First-principles data

crystal & space group & system & functional & remark & result & lab value \\
\hline
Ba$_3$As$_{14}$ & P2$_1$/c & V$_{Ba}$, Wyck. 4e, frac. coords [0.18, 0.16, 0.37] & r2SCAN+rVV10 with HSE06 band edges & further charges may be stable & zero phonon line (electron capture at charge +2) 1.11 eV; relaxation energy (electron capture at charge +2) 0.27 eV; mean phonon energy (electron capture at charge +2) 16 meV; lower bound on the Huang Rhys factor (electron capture at charge +2) 16.5; classical barrier to nonradiative capture (electron capture at charge +2) 0.67 eV; emission peak if radiative (electron capture at charge +2) 0.84 eV & - \\
LaPdGa11 & C2/m & - & DFT-r2SCAN & - & reflectance (450 nm) 76 %; reflectance (550 nm) 76 %; reflectance (633 nm) 78 %; reflectance (650 nm) 78 % & - \\
BaAlGeF & P4/nmm & electrons & r2SCAN+SOC & The undoped crystal's own electrons and holes change the coefficient by 10 μV/K or more up to 10²⁰ per cm³ at 300 K, up to 10²⁰ at 600 K and up to 10²⁰ at 900 K, and the second set's often at heavier doping and lower temperature too. Those values, of which some even have their sign reversed, hang on the overlap, and on giving electrons and holes the same relaxation time. r2SCAN can close a real gap. HSE06 gives these bands no gap & Seebeck coefficient at 900 K (doping 1e+18 per cm³) 34 μV/K; Seebeck coefficient at 900 K (doping 1e+19 per cm³) 34 μV/K; Seebeck coefficient at 900 K (doping 1e+20 per cm³) 26 μV/K; Seebeck coefficient at 900 K (doping 1e+21 per cm³) -49 μV/K & - \\
C & Fd$\bar{3}$m & B$_{C}$-Si$_{C}$ complex & DFT-HSE06 & - & binding energy (positive if they attract) (B_C(-1) + Si_C(0) + 2 h⁺ → B_C–Si_C(+1)) 0.65 eV; binding energy (positive if they attract) (B_C(-1) + Si_C(0) + h⁺ → B_C–Si_C(0)) 0.30 eV; binding energy (positive if they attract) (B_C(-1) + Si_C(0) → B_C–Si_C(-1)) -1.20 eV & - \\
BiAlTeO6 & P-31c & at 300 K & DFT-r2SCAN & - & lattice thermal conductivity within one 100 nm grain (a) 5.2 W/(m K); lattice thermal conductivity within one 100 nm grain (b) 5.2 W/(m K); lattice thermal conductivity within one 100 nm grain (c) 3.5 W/(m K) & - \\
Mg2Ni3Cu & R-3m & - & DFT-r2SCAN & - & volume 13.1 Å³/atom & - \\
Fe$_2$VP$_3$O$_{12}$ & C2/c & - & r2SCAN+U & - & mean phonon frequency (Fe) 260 cm-1; mean phonon frequency (V) 260 cm-1; mean phonon frequency (P) 640 cm-1; mean phonon frequency (O) 510 cm-1 & - \\
SnLa$_2$SrO$_6$ & R$\bar{3}$ & - & DFT-PBEsol & - & electron effective mass 0.48 m_e & - \\
LiAsF$_6$ & R$\bar{3}$ & Si$_{As}$, at the defect's most favorable μ limit & r2SCAN with HSE06 band edges & further charges may be stable & formation energy with Fermi level in mid gap 0.24 eV & - \\
Hg$_2$Pd$_3$K(21$\bar{3}$0) slab & P6/mmm & - & DFT-r2SCAN & - & surface energy 0.83 J/m2 & - \\
Au$_5$Rh$_2$La$_5$ & C2/m & - & DFT-r2SCAN & - & mean Bader basin volume (La) 22.3 Å³; mean Bader basin volume (Rh) 22.3 Å³; mean Bader basin volume (Au) 29.6 Å³ & - \\
SiC & I2$_1$2$_1$2$_1$ & - & DFT-HSE06 & - & calculated smallest direct gap 0.165 eV & SiC (cubic, F-43m): smallest direct gap 6.0 eV (300 K) \\
tetragonal BiOI & - & - & r2SCAN+D3 & - & formation energy -1.08 eV/atom & - \\
orthorhombic HgBeTe2 & Pmc21 & at 300 kelvin & r2SCAN+rVV10 & - & frequency below which heat is carried in 100 nm grains (50%) 43 cm-1; frequency below which heat is carried in 100 nm grains (90%) 108 cm-1 & - \\
amorphous Hf78Ba11Si11 oxide & - & - & r2SCAN+rVV10 & a learned potential made the glass & density 7.996 g/cm³; Young's modulus 116.251 GPa; mean coordination of the cations 6.293; mean bond length 2.189 Å; formation energy -3.609 eV/atom & - \\
TlSbP$_2$S$_6$ & P2$_1$ & V$_{S}$, lattice site 2a (0.09 0.7 0.23), growth environment most favourable for its incorporation & r2SCAN+rVV10 with HSE06 band edges & - & formation energy with Fermi level in mid gap 0.73 eV & - \\
AuAsAt & P-1 & - & r2SCAN+rVV10 shifted to the HSE06 gap & - & refractive index at 589 nm (at 24° from b) 2.51; refractive index at 589 nm (at 5° from a) 4.69; refractive index at 589 nm (at 15° from c) 5.87 & - \\
Li$_3$Fr$_2$At$_5$ & C2/m & - & r2SCAN+rVV10 & - & energy above hull 7 meV/atom; density 6.00 g/cm³; formation energy with spin-orbit coupling -1.195 eV/atom & - \\
Al$_2$GaSc$_3$ & P4/mmm & - & DFT-r2SCAN & - & unscreened plasma energy of free electrons 3.53 eV; least unscreened plasma energy over polarisations 3.40 eV; lowest plasmon 14.49 eV; plasmonic quality −ε1/ε2 at 633 nm 0.06; sunlight absorbed by an opaque piece 43 %; daylight through a 10 nm film 18 % & - \\
Cr$_3$Ge/Cd$_2$SeTe(001) & - & - & r2SCAN with HSE06 band edges & this method failed its lab check & electron barrier 0.19 eV; hole barrier 0.90 eV & - \\
ZnMg$_3$O$_4$ & R$\bar{3}$m & conduction electrons & HSE06+SOC & - & Seebeck coefficient at 900 K (doping 1e+18 per cm³) -506 μV/K; Seebeck coefficient at 900 K (doping 1e+19 per cm³) -310 μV/K; Seebeck coefficient at 900 K (doping 1e+20 per cm³) -134 μV/K & - \\
WN$_2$(111) slab & Fd$\bar{3}$m & a half-occupied layer of N termination above W & DFT-r2SCAN & - & filled surface states above valence top 0.30 eV; empty surface states below conduction bottom 0.48 eV; tensile surface stress averaged over directions -0.1 N/m & - \\
Ag$_2$TlTeBr$_8$ & P2/m & - & r2SCAN+rVV10 & - & reflectance (450 nm) 35 %; reflectance (550 nm) 32 %; reflectance (633 nm) 29 %; reflectance (650 nm) 28 % & - \\
ReTiPb$_2$O$_6$ & C2/m & - & DFT-r2SCAN & - & magnetisation 0.00 T; lead of parallel spins over the best other order -158 meV per magnetic atom & - \\